Calculated properties

Crystal	Space group	Functional	Result
AlAu$_4$CaY$_2$	R$\bar{3}$m, no. 166	DFT (r2SCAN)	nearest neighbours (Au–Al) 2.73 Å; nearest neighbours (Y–Au) 2.96 Å; nearest neighbours (Ca–Au) 3.03 Å
Cu$_3$Fe$_2$O$_{18}$Se$_6$	P2$_1$/c, no. 14	r2SCAN+U	nearest neighbours (Se–O) 1.69 Å; nearest neighbours (Cu–O) 1.92 Å; nearest neighbours (Fe–O) 1.98 Å
WMoB2	Pmc21	DFT (r2SCAN)	nearest neighbours (B–B) 1.83 Å; nearest neighbours (W–B) 2.30 Å; nearest neighbours (Mo–B) 2.31 Å
P$_2$Th	Pnma, no. 62	DFT (r2SCAN)	nearest neighbours (P–P) 2.39 Å; nearest neighbours (Th–P) 2.93 Å
CaCuGa	Imm2, no. 44	DFT (r2SCAN)	nearest neighbours (Cu–Ga) 2.54 Å; nearest neighbours (Ca–Ga) 3.03 Å; nearest neighbours (Ca–Cu) 3.04 Å
DyRb$_2$Se$_4$Tm	P2/m, no. 10	r2SCAN+rVV10	nearest neighbours (Tm–Se) 2.84 Å; nearest neighbours (Dy–Se) 2.87 Å; nearest neighbours (Rb–Se) 3.38 Å
InRb$_3$S$_6$Sc$_2$	C2/m, no. 12	r2SCAN+rVV10	nearest neighbours (Sc–S) 2.62 Å; nearest neighbours (In–S) 2.66 Å; nearest neighbours (Rb–S) 3.24 Å
CoTi$_2$Zr$_2$	C2/m, no. 12	DFT (r2SCAN)	nearest neighbours (Ti–Co) 2.32 Å; nearest neighbours (Ti–Ti) 2.60 Å; nearest neighbours (Zr–Co) 2.63 Å
Fr4Rb3F8	C2/m	DFT (r2SCAN)	nearest neighbours (Fr–F) 2.75 Å; nearest neighbours (Rb–F) 2.82 Å
CoNi$_2$Sb$_6$	P$\bar{3}$1m, no. 162	DFT (r2SCAN)	nearest neighbours (Ni–Sb) 2.52 Å; nearest neighbours (Co–Sb) 2.54 Å
InPd$_6$Sb$_2$	P$\bar{6}$2m, no. 189	DFT (r2SCAN)	nearest neighbours (Pd–Sb) 2.62 Å; nearest neighbours (Pd–In) 2.71 Å
Au$_2$NbPd$_4$	P1, no. 1	DFT (r2SCAN)	nearest neighbours (Nb–Pd) 2.62 Å; nearest neighbours (Pd–Pd) 2.73 Å; nearest neighbours (Pd–Au) 2.75 Å
InMg$_6$Pt$_2$	Immm, no. 71	DFT (r2SCAN)	nearest neighbours (Mg–Pt) 2.62 Å; nearest neighbours (Pt–In) 2.69 Å; nearest neighbours (Mg–In) 3.04 Å
NbO$_4$Pu	C2/c, no. 15	r2SCAN+U	nearest neighbours (Nb–O) 1.86 Å; nearest neighbours (Pu–O) 2.42 Å
WRhIr	P21/m	DFT (r2SCAN)	nearest neighbours (Rh–Rh) 2.67 Å; nearest neighbours (W–Ir) 2.69 Å
AuBaGe$_2$	Cmcm, no. 63	DFT (r2SCAN)	nearest neighbours (Au–Ge) 2.61 Å; nearest neighbours (Ge–Ge) 2.61 Å; nearest neighbours (Ba–Ge) 3.42 Å